rVV10 gives C4H4I2ZnN2 [Imma] (at 1.5 GPa) a longest C bond length in the first coordination shell of 1.087 Å and a ΔV/V of -6.374 %.
r2SCAN+D3(BJ) gives C₄H₄GaI₃N₂ [#2] (under biaxial strain of -1.2% in the (010) plane) a longest C bond length in the first coordination shell of 1.083 Å.